Calculated properties

| crystal | symmetry | method | result |
|---|---|---|---|
| CaFe3N3 | P21/m | r2SCAN meta-GGA | electron effective mass along the b axis 3.2 m_0; electron effective mass along [101] 3.8 m_0; electron effective mass along [10−1] 12 m_0 |
| CsAg(NO3)2 | C2/m | r2SCAN meta-GGA | c-axis electron effective mass 2.1 m_0; electron effective mass along the b axis 3.6 m_0 |
| NdHoGeCl2 | P3m1 | r2SCAN+rVV10 | ab-plane effective electron mass 0.22 m_0; c-axis electron effective mass 0.88 m_0 |
| Cs2CeAg2Se4 | C2/m | r2SCAN+rVV10 | electron effective mass along the b axis 8.8 m_0 |
| BaPbBe2F8 | C2/m | r2SCAN meta-GGA | electron effective mass along the b axis 1.4 m_0; effective mass of electrons normal to the (100) plane 1.7 m_0; c-axis electron effective mass 7.0 m_0 |
| BaSrAuN | Cmcm | r2SCAN+rVV10 | effective mass of electrons along the crystallographic a axis 0.29 m_0; electron effective mass along the b axis 0.43 m_0; c-axis electron effective mass 0.79 m_0 |
| Ge7Si9 | P1 | r2SCAN meta-GGA | effective mass of electrons along the crystallographic a axis 0.23 m_0; electron effective mass along the b axis 0.27 m_0; c-axis electron effective mass 0.64 m_0 |
| Ag2MgMnO4 | P2/m | r2SCAN+U | electron effective mass along the b axis 0.67 m_0; effective mass mn* for electrons 6° away from the a axis 3.9 m_0; conduction-band effective mass at 6° from the normal to the (001) plane 8.4 m_0 |
| MgPtAu2O4 | P2/m | r2SCAN meta-GGA | electron effective mass along the b axis 0.52 m_0; me* at 12° from [10−1] 0.71 m_0; effective electron mass at 21° to the a* axis 1.6 m_0 |
| Rb3AsF6 | R3 | r2SCAN meta-GGA | ab-plane effective electron mass 2.9 m_0; c-axis electron effective mass 1.6 m_0 |
| C15H13BrO5S | P-1 | r2SCAN+rVV10 | electron effective mass me* (9° off the b-axis) 37 m_0 |
| BiMnCrO6 | P42nm | r2SCAN+U | ab-plane effective electron mass 0.53 m_0; c-axis electron effective mass 0.78 m_0 |
| Na4U3S8 | R-3m | r2SCAN+rVV10 | ab-plane effective electron mass 2.0 m_0 |
| Pr2CoPtO6 | P21/c | r2SCAN+U | electron effective mass along the b axis 1.7 m_0; effective mass mn* for electrons 12° away from the a axis 2.5 m_0; conduction-band effective mass at 12° from the normal to the (001) plane 4.6 m_0 |
| Lu3O4Br | Cmcm | r2SCAN meta-GGA | effective mass of electrons along the crystallographic a axis 0.31 m_0; c-axis electron effective mass 0.41 m_0; electron effective mass along the b axis 0.47 m_0 |
| CuZn(OH)3Cl | P21/m | r2SCAN+rVV10 | electron effective mass along the b axis 4.0 m_0; effective electron mass at 20° to the a* axis 48 m_0 |